Simulation summary

* wurtzite GaN, Mg<sub>Ga</sub>-Ge<sub>Ga</sub> associate: HSE (remark: shallow levels aren't counted) charge state stable across the entire band gap 0 e
* diamond-cubic Ge, Li<sub>i</sub>-Al<sub>Ge</sub> associate: HSE (remark: shallow levels aren't counted) charge state stable across the entire band gap 0 e
* beta-Ga<sub>2</sub>O<sub>3</sub>, Hf<sub>Ga</sub>: HSE (remark: shallow levels aren't counted) charge state stable across the entire band gap 1 e
* diamond cubic Si (No. 227), O<sub>i</sub>-Sn<sub>Si</sub> associate: HSE (remark: shallow levels aren't counted) charge state stable across the entire band gap 0 e